{"compound": "Mn2AuGa", "space_group": "P4/mmm", "method": "r²SCAN", "energy above hull (E_hull) [meV/atom]": 25, "cohesive energy [eV per atom]": 3.45, "Fermi-level density of states [per eV per atom]": 0.36, "bare linear specific-heat coefficient γ_b [mJ/(mol K²)]": 3.44, "calculated density [g/cm³]": 10.09, "E_form (SOC) [eV per atom]": -0.286}